Computed values

compound & symmetry & functional & enthalpy of formation [eV atom⁻¹] \\
\hline
CuAuSn & R-3m & GGA-PBEsol & -0.04 \\